compound; space group; functional; remark; result
calcium metaborate(II); -; r2SCAN; -; "unit cell volume 578.5 Å³; number of formula units Z 8"
tetragonal ZnAlInSiN4; No. 82; PBEsol; doubtful: it relaxed to a cell whose proportions differ from the given one's by over 8%; "unit cell volume 183.1 Å³; number of atoms in the cell 16"
monoclinic HfWO4; No. 4; r2SCAN; -; "unit cell volume 130.6 Å³; number of formula units Z 2"
tetragonal ordered BaTi0.5Zr0.5O3; No. 123; PET-OMAD-S (machine-learned potential); -; "cell volume 135.7 Å³; number of atoms in the cell 10"
scheelite-type barium tungstate; No. 88; PBEsol; -; "volume of the conventional unit cell 395.0 Å³; number of atoms in the cell 24; volume per atom 16.46 Å³"
cubic K2SiF6; Fm-3m; r²SCAN+rVV10; -; "unit cell volume 500.0 Å³; number of formula units Z 4; volume per atom 13.89 Å³"
triclinic KH2S3; No. 2; r²SCAN+rVV10; -; "volume of the conventional unit cell 493.9 Å³; number of formula units Z 4"
Tl2TeCl2Br4; C2/m; r2SCAN; -; "volume of the unit cell 582.7 Å³; number of atoms in the cell 18; volume per atom 32.37 Å³"